Calculated properties

Compound & Space group & Functional & Result \\
\hline
InScAl$_2$N$_4$ & Pm & PET-MAD-S 1.6 (machine-learned potential) & conventional cell volume (8 atoms) 100.2 Å³; volume per atom 12.53 Å³ \\
HfGe & Fm-3m & DFT (PBEsol) & conventional cell volume 155.7 Å³; number of atoms in the cell 8 \\
Ti3VN4 & P63/mmc & DFT (r2SCAN) & conventional cell volume (Z = 2) 149.0 Å³ \\
AlBNAs & P-6m2 & vdW-DF-cx & conventional cell volume (4 atoms) 60.96 Å³ \\
WZ indium monoarsenide & - & RPBE & conventional cell volume (Z = 2) 121.5 Å³ \\
Pb2O3 & P21/c & r²SCAN+rVV10 & conventional cell volume (20 atoms) 306.7 Å³ \\
MgCdO2 & P4/mmm & SevenNet-l3i5 (machine-learned potential) & conventional cell volume 48.02 Å³; number of formula units Z 1 \\
GeSb2Se2Te2 & Cm & optB88-vdW & conventional cell volume (14 atoms) 422.5 Å³ \\
NaCa$_3$MnMo$_3$O$_{16}$ & P-4 & r²SCAN+rVV10 & conventional cell volume 306.0 Å³; number of atoms in the cell 24 \\
tritin tetraoxide & C2/m & r²SCAN+rVV10 & conventional cell volume (Z = 2) 226.2 Å³ \\
Al3BO6 & Pnma & hybrid DFT (HSE06) & conventional cell volume (Z = 4) 329.2 Å³; volume per atom 8.230 Å³ \\
Au$_3$Al & I4/mmm & vdW-DF & conventional cell volume (8 atoms) 146.0 Å³ \\
BaNiSO & Cmcm & DFT (PBEsol) & conventional cell volume 283.6 Å³; number of atoms in the cell 16; volume per atom 17.72 Å³ \\
Cu$_2$MgSiSe$_2$Te$_2$ & Fmm2 & DFT (PBEsol) & conventional cell volume (32 atoms) 774.9 Å³ \\
Mg$_8$Ni$_3$Rh & C2/m & DFT (r2SCAN) & conventional cell volume 397.7 Å³; number of formula units Z 2 \\
La$_2$AgSn & Fm-3m & DFT (PBEsol) & conventional cell volume 450.0 Å³; number of atoms in the cell 16 \\
Sr2PbSnO & P4/mmm & hybrid DFT (HSE06) & conventional cell volume (5 atoms) 131.6 Å³ \\
Ir$_2$NiSi$_6$ & P-3m1 & DFT-LDA & conventional cell volume (Z = 1) 129.7 Å³; volume per atom 14.41 Å³ \\
Ta$_3$Sn & Pm-3n & MS2 & conventional cell volume 145.7 Å³; number of formula units Z 2 \\
Ti2NiPtAl10 & I4/mmm & DFT (r2SCAN) & conventional cell volume 441.8 Å³; number of atoms in the cell 28 \\
HfNb$_2$Ga$_4$ & Immm & DFT (PBEsol) & conventional cell volume (14 atoms) 231.1 Å³ \\
Pt6HfGe4 & P-6m2 & hybrid DFT (HSE06) & conventional cell volume (11 atoms) 178.4 Å³ \\
CaScTaPt$_2$ & I-4m2 & PET-MAD-S 1.6 (machine-learned potential) & conventional cell volume (10 atoms) 215.6 Å³ \\
gallium monosulfide & Fm-3m & PET-MAD-S 1.6 (machine-learned potential) & conventional cell volume 140.4 Å³; number of atoms in the cell 8 \\